* Mg3TeSe2 (Cmc21), (110) surface: r²SCAN+rVV10 surface ionization energy 6.43 eV
* Au₂BaZn₂ (P4/nmm): r²SCAN states at the Fermi level per eV per atom of its element (Ba 5d) 0.59, states at the Fermi level per eV per atom of its element (Au 5d) 0.049, states at the Fermi level per eV per atom of its element (Zn 3d) 0.004
* FeHfO₁₂S₃ (Cc): r²SCAN+U field gradient Vzz (Fe) 20.5 ×10²¹ V/m², field gradient's asymmetry (Fe) 0.16, field gradient Vzz (Hf) -1.84 ×10²¹ V/m², field gradient's asymmetry (Hf) 0.26, quadrupole coupling size (Hf) 150 MHz, highest NQR line (Hf) 32.0 MHz
* Ba2CaPt4Sn3 (P-4m2): r²SCAN width of hyperbolic range 0.00 eV, mean interband ε2 from 800 to 2500 nm 30
* Ba2S3 (I41md), at 300 K: r²SCAN+rVV10 lattice thermal conductivity (a) 0.98 W/(m K), lattice thermal conductivity (b) 0.98 W/(m K), lattice thermal conductivity (c) 0.59 W/(m K)
* Br₁₀Cu₃Rb₄ (I4/mmm): r²SCAN+rVV10 (remark: has imaginary modes) most imaginary phonon frequency -85 cm-1
* film of Pd(001) on tetragonal zirconia-structured ZrO₂(101): r²SCAN+rVV10 (remark: this method failed a lab check: a work of adhesion's change between two substrates) work of separation 1.36 J/m², work of adhesion (at most twice the metal's surface energy) 1.36 J/m², contact angle 110 degrees
* SiSe (Cmc21): r²SCAN+D3(BJ) hole mass (harmonic mean over directions) 1.025 m_e